amorphous W40Ni25P25Si10 / r²SCAN (remark: a learned potential made the glass) / S_vib(300 K) 3.58 k_B per atom / zero point energy EZP 39.9 meV atom⁻¹
Sr2NiCuAs2 in P-6m2, #187, at the lattice parameters of Sr2NiCuP2 / PBEsol+DMFT / coefficient of the T-linear term in the electronic heat capacity 4.404 mJ/(mol K²)
TiIrGa5 in P4/mmm, #123 / PBEsol+DMFT / coefficient of the T-linear term in the electronic heat capacity 8.694 mJ/(mol K²)
Sr2CuSn3 in Fmmm, #69 / r²SCAN / E_above_hull 11 meV atom⁻¹ / atomization energy per atom 3.44 eV atom⁻¹ / density of states at the Fermi level 0.20 per eV per atom / bare Sommerfeld coefficient 2.76 mJ/(mol K²) / calculated density 5.55 g/cc / ΔHf (incl. SOC) -0.567 eV atom⁻¹
Ta2NiP in Amm2, #38 / r²SCAN / E_above_hull 30 meV atom⁻¹ / atomization energy per atom 6.72 eV atom⁻¹ / density of states at the Fermi level 0.39 per eV per atom / bare Sommerfeld coefficient 3.68 mJ/(mol K²) / calculated density 13.16 g/cc / ΔHf (incl. SOC) -0.729 eV atom⁻¹
Ti6In2O in P-3m1, #164, C2/m starting geometry / PBEsol+DMFT / coefficient of the T-linear term in the electronic heat capacity 31.887 mJ/(mol K²)
TiTaMo in C2/m / r²SCAN+DMFT at 600 K with a fixed double counting / minimum of the magnetic-ion character at the VBM and at the CBM (DMFT, 0 if gapless or if the gap is set by a wide band) 0.00 % / electronic heat capacity coefficient by DMFT 6.66 mJ/(mol K²)
TaCo2Al3 in P4/mmm, #123 / PBEsol+DMFT / coefficient of the T-linear term in the electronic heat capacity 10.086 mJ/(mol K²)
Sc6Mn2In in Immm / r²SCAN / E_above_hull 62 meV atom⁻¹ / atomization energy per atom 3.82 eV atom⁻¹ / density of states at the Fermi level 0.87 per eV per atom / bare Sommerfeld coefficient 18.45 mJ/(mol K²) / calculated density 4.17 g/cc
RhSnTe in P21/c, #14 / r²SCAN / 50 K vibrational entropy 11.1 J/(mol K) / 100 K vibrational entropy 37.8 J/(mol K) / 200 K vibrational entropy 80.1 J/(mol K) / 298 K vibrational entropy 108.0 J/(mol K) / 600 K vibrational entropy 159.0 J/(mol K) / 1000 K vibrational entropy 197.1 J/(mol K)
YCoB in P4/nmm, #129 / r²SCAN+rVV10 / E_above_hull 0.0 meV atom⁻¹ / atomization energy per atom 5.68 eV atom⁻¹ / density of states at the Fermi level 0.43 per eV per atom / bare Sommerfeld coefficient 3.06 mJ/(mol K²) / calculated density 5.63 g/cc
ScFe2B6 in Immm, #71 / r²SCAN / E_above_hull 73 meV atom⁻¹ / atomization energy per atom 6.02 eV atom⁻¹ / density of states at the Fermi level 0.27 per eV per atom / bare Sommerfeld coefficient 5.67 mJ/(mol K²) / calculated density 4.83 g/cc
amorphous Se43Ge34Te23 / r²SCAN+rVV10 (remark: a learned potential made the glass) / S_vib(300 K) 5.06 k_B per atom / zero point energy EZP 25.7 meV atom⁻¹
Cr4SbP7 in P1, at 10 GPa / PBEsol+DMFT / coefficient of the T-linear term in the electronic heat capacity 11.52 mJ/(mol K²)
La6Ru2Ir in C2/m, #12 / r²SCAN / E_above_hull 101 meV atom⁻¹ / atomization energy per atom 5.15 eV atom⁻¹ / density of states at the Fermi level 0.80 per eV per atom / bare Sommerfeld coefficient 17.10 mJ/(mol K²) / calculated density 7.93 g/cc / ΔHf (incl. SOC) -0.332 eV atom⁻¹
NaCu3F6 in Cmmm, #65 / r²SCAN+U / E_above_hull 76 meV atom⁻¹ / density of states at the Fermi level 0.44 per eV per atom / bare Sommerfeld coefficient 10.5 mJ/(mol K²) / calculated density 4.42 g/cc
PdCu4Au5 in P4/mmm, #123 / r²SCAN / E_above_hull 9 meV atom⁻¹ / atomization energy per atom 3.75 eV atom⁻¹ / density of states at the Fermi level 0.28 per eV per atom / bare Sommerfeld coefficient 6.7 mJ/(mol K²) / calculated density 15.05 g/cc / ΔHf (incl. SOC) -0.086 eV atom⁻¹
Sr2Rh4SnGe3 in P-4m2, #115 / r²SCAN / E_above_hull 76 meV atom⁻¹ / atomization energy per atom 4.76 eV atom⁻¹ / density of states at the Fermi level 0.46 per eV per atom / bare Sommerfeld coefficient 10.8 mJ/(mol K²) / calculated density 7.87 g/cc / ΔHf (incl. SOC) -0.729 eV atom⁻¹
Ba2Zn3Al5 in P-4m2, #115 / r²SCAN / E_above_hull 30 meV atom⁻¹ / atomization energy per atom 2.90 eV atom⁻¹ / density of states at the Fermi level 0.45 per eV per atom / bare Sommerfeld coefficient 10.6 mJ/(mol K²) / calculated density 4.42 g/cc
Ni2AuCu in P4mm, (110) surface, 7.7 Å film / PBEsol+DMFT / coefficient of the T-linear term in the electronic heat capacity 53.84 mJ/(mol K²)
Y2PtN2 in I4/mmm, #139 / r²SCAN / E_above_hull 0.0 meV atom⁻¹ / atomization energy per atom 6.32 eV atom⁻¹ / density of states at the Fermi level 0.05 per eV per atom / bare Sommerfeld coefficient 0.60 mJ/(mol K²) / calculated density 8.87 g/cc / ΔHf (incl. SOC) -1.609 eV atom⁻¹
ZnIn2SnO6 in R3, #146 / r²SCAN / heat capacity at constant volume (50 K) 31 J/(mol K) / heat capacity at constant volume (100 K) 82 J/(mol K) / heat capacity at constant volume (200 K) 157 J/(mol K) / heat capacity at constant volume (298 K) 196 J/(mol K) / heat capacity at constant volume (600 K) 234 J/(mol K) / heat capacity at constant volume (1000 K) 243 J/(mol K)
Pd6Au2Si in Amm2, #38 / r²SCAN / E_above_hull 42 meV atom⁻¹ / atomization energy per atom 4.29 eV atom⁻¹ / density of states at the Fermi level 0.37 per eV per atom / bare Sommerfeld coefficient 7.83 mJ/(mol K²) / calculated density 12.67 g/cc / ΔHf (incl. SOC) -0.284 eV atom⁻¹
TiAlB4 in P6/mmm, -3% biaxial strain in the (11-20) plane / PBEsol+DMFT / coefficient of the T-linear term in the electronic heat capacity 2.910 mJ/(mol K²)